DFT results

Q: What does DFT-r2SCAN give for a (111)-oriented surface of tetragonal yttrium tetraboride (P4/mbm, No. 127)?
A: The surface formation energy is 2.1 J/m^2.

Q: What does DFT (LDA) give for the (110) surface of Y2SbTe (P4/mmm) (9.2 Å film) (remark: doubtful: it includes the strain energy of another functional's geometry)?
A: The surface formation energy is 0.7 J/m^2.

Task: estimate the DFT-PBEsol result for the (11-20) surface of CoNi3Cu2 (P3m1) (6.2 Å film).
Answer: surface formation energy 2.5 J/m^2

Task: estimate the r²SCAN+U result for a (111)-oriented surface of triclinic AgMnF6 (silver manganese fluoride) (P-1, No. 2).
Answer: surface formation energy 0.3 J/m^2

Task: estimate the DFT-r2SCAN result for a (001)-oriented surface of tetragonal Hf4ZrC4 (hafnium zirconium carbide) (I4/m, No. 87).
Answer: surface formation energy 1.9 J/m^2

Q: What does r²SCAN+rVV10 give for the (130) surface of Pt3CuAg5 (Cmcm)?
A: The surface formation energy is 1.5 J/m^2.

Task: estimate the DFT-r2SCAN result for a (100)-oriented surface of monoclinic La2(HPO3)3·H2O (C2/c, No. 15) (HO-terminated, with H beneath).
Answer: surface formation energy 0.3 J/m^2

Task: estimate the DFT-r2SCAN result for a (110)-oriented surface of cubic Ca2Ru2O7 (calcium ruthenium oxide) (Fd-3m, No. 227).
Answer: surface formation energy 1.3 J/m^2

Task: estimate the r²SCAN+U result for a (210)-oriented surface of trirutile Cr2TeO6 (remark: may be polar).
Answer: surface formation energy 1.6 J/m^2

Task: estimate the DFT-PBEsol result for a (110)-oriented surface of monoclinic Mg3ZnIn intermetallic (C2/m, No. 12) (film thickness 8.1 Å).
Answer: surface formation energy 0.8 J/m^2

Q: What does DFT-r2SCAN give for a (101)-oriented surface of tetragonal CuCd2InS4 (copper cadmium indium sulfide) (I-42m, No. 121) (terminated by half a plane of Cu, with S beneath)?
A: The surface formation energy is 0.5 J/m^2.

Task: estimate the r²SCAN+rVV10 result for a (0001)-oriented surface of rhombohedral Ca3Zn2As2Se2 (R-3m, No. 166).
Answer: surface formation energy 0.7 J/m^2

Task: estimate the r²SCAN+rVV10 result for the (001) surface of Cu2HfI6 (P-1).
Answer: surface formation energy 0.1 J/m^2

Task: estimate the DFT-r2SCAN result for a (0001)-oriented surface of trigonal LiIrCuZn3 intermetallic (P3m1, No. 156).
Answer: surface formation energy 1.2 J/m^2

Q: What does DFT-r2SCAN give for a (211)-oriented surface of C15 LaMg2?
A: The surface formation energy is 0.9 J/m^2.

When Pd (fcc, Fm-3m) is measured, the mean surface energy is 2.1 J/m².
Task: estimate the vdW-DF-C09 result for the (311) surface of Pd (Fm-3m) (5.8 Å film) (remark: doubtful: it includes the strain energy of another functional's geometry).
Answer: surface formation energy 2.3 J/m^2

Task: estimate the DFT-r2SCAN result for a (10-10)-oriented surface of hexagonal molybdenum mononitride (P63/mmc, No. 194).
Answer: surface formation energy 2.2 J/m^2

Task: estimate the DFT-PBEsol result for a (110)-oriented surface of tetragonal Co4Be3B (cobalt beryllium boride) (P4/mmm, No. 123).
Answer: surface formation energy 3.1 J/m^2

Task: estimate the DFT-r2SCAN result for the (111) surface of Hf3BN (Pnma).
Answer: surface formation energy 2.6 J/m^2

Q: What does DFT-r2SCAN give for the (110) surface of Mg5SeS4 (I4/mmm)?
A: The surface formation energy is 0.4 J/m^2.

Task: estimate the DFT-r2SCAN result for a (105)-oriented surface of tetragonal MgNi2Si2 (magnesium nickel silicide) (I4/mmm, No. 139) (NSP calculation).
Answer: surface formation energy 1.4 J/m^2

Task: estimate the DFT-r2SCAN result for the (100) surface of rock-salt LaN (Fm-3m).
Answer: surface formation energy 0.6 J/m^2

Task: estimate the DFT-r2SCAN result for a (0001)-oriented surface of rhombohedral NbMo4 intermetallic (R-3m, No. 166).
Answer: surface formation energy 3.1 J/m^2

Task: estimate the DFT-r2SCAN result for a (100)-oriented surface of tetragonal La5Si4 (lanthanum silicide) (P41212, No. 92) (Si-terminated, with LaSi beneath).
Answer: surface formation energy 1.0 J/m^2

Q: What does r²SCAN+rVV10 give for the (100) surface of Cs2SnWN4 (I-4)?
A: The surface formation energy is 1.0 J/m^2.

Task: estimate the DFT-r2SCAN result for the (20-1) surface of WPt3 (Cm).
Answer: surface formation energy 2.5 J/m^2

Q: What does DFT-r2SCAN give for a (121)-oriented surface of orthorhombic TiAg3 intermetallic (Pmmn, No. 59)?
A: The surface formation energy is 1.2 J/m^2.

Q: What does DFT-r2SCAN give for a (100)-oriented surface of orthorhombic SrAg2In5 intermetallic (Immm, No. 71)?
A: The surface formation energy is 0.6 J/m^2.

As measured, SiC (hexagonal, P63mc) has a mean surface energy of 3 J/m².
Task: estimate the DFT-r2SCAN result for a (10-10)-oriented surface of 4H-silicon carbide (SiC-terminated, with Si2C2 beneath).
Answer: surface formation energy 3.2 J/m^2

Q: What does DFT-r2SCAN give for a (111)-oriented surface of cubic Rb2LiSbCl6 (Fm-3m, No. 225)?
A: The surface formation energy is 0.1 J/m^2.

Task: estimate the DFT-r2SCAN result for the (110) surface of HfS2 (Fd-3m) (ending in half a plane of HfS2 over HfS2).
Answer: surface formation energy 0.8 J/m^2

Q: What does HISS give for a (110)-oriented surface of monoclinic Zr8N3O2 (C2/m, No. 12) (film thickness 16.5 Å) (remark: doubtful: it includes the strain energy of another functional's geometry)?
A: The surface formation energy is 2.0 J/m^2.